Simulation summary

[r²SCAN+rVV10] La2Rb3Sb3 (Pmmn): magnetic moment per formula unit = 0.00 μB